Calculated properties

monoclinic ordered In0.5Ga1.5O3 (Cm, #8), Mg_Ga, 2a position with (x, y, z) = (0.49, 0, 0.52) | r2SCAN with HSE06 band edges (remark: The perfect crystal gains by a distortion that a defect or a carrier set off in another calculation, so it is probably unstable at 0 K, and these numbers are for the undistorted form) | unpaired electron count at charge +2 1 | unpaired electron count at charge +1 0.00 | unpaired electron count at charge 0 1 | unpaired electron count at charge -1 0.00
tetragonal CaCu2O4 (I4_1/a, #88), Ca_i | r2SCAN with HSE06 band edges | unpaired electron count at charge +2 0.00 | unpaired electron count at charge +1 1 | unpaired electron count at charge 0 2
monoclinic AlV3O9 (C2/c, #15), Mo_V, Wyckoff site 8f, x = 0.12, y = 0.1, z = 0.18 | r2SCAN with HSE06 band edges | unpaired electron count at charge +1 0.00 | unpaired electron count at charge 0 1
YIn3S6 (P21/m), Mg on In's site, site 2e at 0.6 0.25 0.17 | r2SCAN with HSE06 band edges | unpaired electron count at charge +1 0.00 | unpaired electron count at charge 0 1 | unpaired electron count at charge -1 0.00
orthorhombic Sr2ZrO4 (Pbam, #55), V_O, 4g (0.21, 0.05, 0) | r2SCAN with HSE06 band edges (remark: further charges may be stable) | unpaired electron count at charge +2 0.00 | unpaired electron count at charge +1 1 | unpaired electron count at charge 0 0.00
MoTe2 (P-6m2), interstitial H | r2SCAN+rVV10 with HSE06 band edges | unpaired electron count at charge +1 0.00 | unpaired electron count at charge 0 1 | unpaired electron count at charge -1 0.00
tetragonal Ca3Al2O6 (tricalcium aluminate) (I4/mmm, #139), Fe_Al | r2SCAN with HSE06 band edges | unpaired electron count at charge +1 4 | unpaired electron count at charge 0 5 | unpaired electron count at charge -1 4 | unpaired electron count at charge -2 3
rhombohedral ordered CdTe0.75Se0.25 (R3m, #160), Eu_Cd, 3a position with (x, y, z) = (0, 0, 0.74) | r2SCAN+rVV10 with HSE06 band edges (remark: further charges may be stable) | unpaired electron count at charge 0 7
Mg2GeO4 (Pnma), Ge vacancy | r2SCAN with HSE06 band edges (remark: further charges may be stable) | unpaired electron count at charge +2 0.00 | unpaired electron count at charge +1 1 | unpaired electron count at charge 0 2 | unpaired electron count at charge -2 2 | unpaired electron count at charge -3 1 | unpaired electron count at charge -4 0.00
kyanite (Al2SiO5) (P-1), B on Si's site, site 2i at 0.21 0.7 0.07 | r2SCAN with HSE06 band edges (remark: further charges may be stable) | unpaired electron count at charge 0 1 | unpaired electron count at charge -1 0.00
orthorhombic Ca2ZnO3 (Cmc2_1, #36), Cl_O, 8b (0.15, 0.18, 0.51) | r2SCAN with HSE06 band edges (remark: further charges may be stable) | unpaired electron count at charge +1 0.00 | unpaired electron count at charge 0 1
cubic ZnBe3Se4 (P-43m, #215), Ce_Zn | r2SCAN with HSE06 band edges | unpaired electron count at charge +2 0.00 | unpaired electron count at charge +1 1 | unpaired electron count at charge 0 2
monoclinic CsKZrS3 (C2/c, #15), V_K | r2SCAN+rVV10 with HSE06 band edges (remark: further charges may be stable) | unpaired electron count at charge +3 0.00 | unpaired electron count at charge +1 0.00 | unpaired electron count at charge 0 1 | unpaired electron count at charge -1 0.00
monoclinic ordered Ca3SbAs0.5P0.5 (P2_1/c, #14), Sb_P | r2SCAN+rVV10 with HSE06 band edges | unpaired electron count at charge +1 1 | unpaired electron count at charge 0 0.00
columbite-type MgV2O6 (Pbcn), interstitial H | r2SCAN with HSE06 band edges | unpaired electron count at charge +1 0.00 | unpaired electron count at charge 0 1
orthorhombic BaGe2O5 (barium digermanate) (Cmce, #64), Al_Ge, Wyckoff site 8f, x = 0, y = 0.17, z = 0.82 | r2SCAN with HSE06 band edges (remark: further charges may be stable) | unpaired electron count at charge 0 1 | unpaired electron count at charge -1 0.00